Simulation summary

formula, space group, system, method, result, lab value
delafossite YCuO2, R-3m, -, GGA-PBEsol, lowest zone-center optical phonon frequency (negative if imaginary) 121.3 cm⁻¹; α_⊥c(300 K) 2.526 ×10⁻⁶ K⁻¹; Grüneisen γ(300 K) 0.280; heat capacity at 300 K under constant pressure 81.32 J/(mol K); entropy at 298.15 K 98.72 J/(mol K), -
GaAlBP3, P3m1, -, PET-OMAD-S (machine-learned potential), lowest zone-center optical phonon frequency (negative if imaginary) 79.58 cm⁻¹; mean linear expansion coefficient α at 300 K 3.823 ×10⁻⁶ K⁻¹; α_⊥c(300 K) 4.019 ×10⁻⁶ K⁻¹; c-axis coefficient of thermal expansion (CTE) at 300 K 3.431 ×10⁻⁶ K⁻¹; Grüneisen γ(300 K) 0.576; heat capacity at 300 K under constant pressure 119.70 J/(mol K), -
SnSi2, P3m1, -, GGA-PBEsol, lowest zone-center optical phonon frequency (negative if imaginary) 47.82 cm⁻¹; mean linear expansion coefficient α at 300 K 3.474 ×10⁻⁶ K⁻¹; α_⊥c(300 K) 3.483 ×10⁻⁶ K⁻¹; c-axis coefficient of thermal expansion (CTE) at 300 K 3.456 ×10⁻⁶ K⁻¹; Grüneisen γ(300 K) 0.489; heat capacity at 300 K under constant pressure 65.31 J/(mol K), -
SrMg2As2, P-3m1, -, GGA-PBEsol, lowest zone-center optical phonon frequency (negative if imaginary) 106.4 cm⁻¹; mean linear expansion coefficient α at 300 K 13.18 ×10⁻⁶ K⁻¹; α_⊥c(300 K) 11.59 ×10⁻⁶ K⁻¹; c-axis coefficient of thermal expansion (CTE) at 300 K 16.37 ×10⁻⁶ K⁻¹; Grüneisen γ(300 K) 1.274; heat capacity at 300 K under constant pressure 118.65 J/(mol K), -
Be, P6_3/mmc, at 4.5 GPa, GGA-PBEsol, lowest zone-center optical phonon frequency (negative if imaginary) 481.4 cm⁻¹; mean linear expansion coefficient α at 300 K 8.710 ×10⁻⁶ K⁻¹; α_⊥c(300 K) 9.612 ×10⁻⁶ K⁻¹; c-axis coefficient of thermal expansion (CTE) at 300 K 6.906 ×10⁻⁶ K⁻¹; Grüneisen γ(300 K) 1.107; heat capacity at 300 K under constant pressure 15.10 J/(mol K), "Be (A3, P63/mmc) at ambient pressure: linear thermal expansion coefficient 11 10⁻⁶/K (single crystal, along c); Be (P63/mmc) at ambient pressure: linear thermal expansion coefficient 12 10⁻⁶/K (fibre), Grüneisen parameter 1.16, heat capacity 16.4 J/(mol K) (grade I-70A); Be (α, hcp, P63/mmc) at ambient pressure: linear thermal expansion coefficient 12 10⁻⁶/K (in the basal plane, 293 K)"
ilmenite-type ZnSiO3, R-3, -, PET-OMAD-S (machine-learned potential), lowest zone-center optical phonon frequency (negative if imaginary) 141.2 cm⁻¹; mean linear expansion coefficient α at 300 K 8.189 ×10⁻⁶ K⁻¹; α_⊥c(300 K) 5.449 ×10⁻⁶ K⁻¹; c-axis coefficient of thermal expansion (CTE) at 300 K 13.67 ×10⁻⁶ K⁻¹; Grüneisen γ(300 K) 1.548; heat capacity at 300 K under constant pressure 85.50 J/(mol K), ZnSiO3 (phase not stated): heat capacity 84.8 J/(mol K) (298 K)
CdZn3S4, Cm, -, PET-OMAD-S (machine-learned potential), lowest zone-center optical phonon frequency (negative if imaginary) 50.89 cm⁻¹; mean linear expansion coefficient α at 300 K 5.913 ×10⁻⁶ K⁻¹; Grüneisen γ(300 K) 0.684; heat capacity at 300 K under constant pressure 182.40 J/(mol K); entropy at 298.15 K 251.36 J/(mol K), -
NbRu2Al, Fm-3m, -, GGA-PBEsol, lowest zone-center optical phonon frequency (negative if imaginary) 203.4 cm⁻¹; mean linear expansion coefficient α at 300 K 6.083 ×10⁻⁶ K⁻¹; Grüneisen γ(300 K) 1.748; heat capacity at 300 K under constant pressure 91.32 J/(mol K); entropy at 298.15 K 103.16 J/(mol K), -